Q: What does r²SCAN give for LiSr$_2$Zn$_2$Ga (space group P$\bar{6}$m2, #187)?
A: The M$_{tot}$ is 0.00 μB per formula unit.

Task: estimate the HSE result for LiRuF$_6$ (space group P312, #149) (remark: another spin order may be lower).
Answer: M$_{tot}$ 3.00 μB per formula unit

Q: What does r²SCAN give for Rb$_5$SnF$_4$ (space group I$\bar{4}$, #82)?
A: The M$_{tot}$ is 0.00 μB per formula unit.

Task: estimate the r²SCAN result for KBaTa$_2$Si$_6$O$_{18}$ (space group P312, #149) (remark: the magnetic order is undecided).
Answer: M$_{tot}$ 1.00 μB per formula unit

Task: estimate the GGA-PBEsol result for TiNb$_2$S$_4$ (space group Pnnm, #58).
Answer: M$_{tot}$ 0.00 μB per formula unit

Task: estimate the r²SCAN result for TaV$_2$C$_2$ (space group I4/mmm, #139).
Answer: M$_{tot}$ 0.00 μB per formula unit

Q: What does r2SCANh give for NiHfW3O12 (space group R-3) (remark: the magnetic order is undecided)?
A: The M$_{tot}$ is 2.00 μB per formula unit.

Task: estimate the LDA+U result for Ba3NiTa2O9 (space group P-3m1) (remark: other calculations of this phase find no net moment).
Answer: M$_{tot}$ 2.00 μB per formula unit

Q: What does r²SCAN give for CsClO4 (space group Pnma)?
A: The M$_{tot}$ is 0.00 μB per formula unit.

Task: estimate the r2SCAN+rVV10 result for TlPdCl$_3$ (space group Cmcm, #63).
Answer: M$_{tot}$ 0.00 μB per formula unit

Task: estimate the AM05+SOC result for Co$_2$RuNi$_2$Al$_5$ (space group P4mm, #99).
Answer: M$_{tot}$ 0.19 μB per formula unit

Q: What does r²SCAN give for Ti4H5 (space group P-42m)?
A: The M$_{tot}$ is 0.00 μB per formula unit.

Task: estimate the r²SCAN result for Cd$_2$NbSbO$_7$ (space group Ima2, #46).
Answer: M$_{tot}$ 0.00 μB per formula unit

Q: What does r2SCAN+rVV10 give for HoCoGa$_3$Ge (space group I4/mmm, #139) (remark: 4f moments left out; the magnetic order is undecided)?
A: The M$_{tot}$ is 0.7 μB per formula unit.

Task: estimate the r²SCAN result for LaCuGe (space group P6$_3$/mmc, #194).
Answer: M$_{tot}$ 0.00 μB per formula unit

Task: estimate the r²SCAN result for Mn$_2$NbVO$_7$ (space group Ima2, #46).
Answer: M$_{tot}$ 0.00 μB per formula unit